| Formula | Space group | Functional | Unit cell volume [Å³] | Number of atoms in the cell |
|---|---|---|---|---|
| Hf2 N3 Ti1 | P2_1/m | r²SCAN | 131.7 | 12 |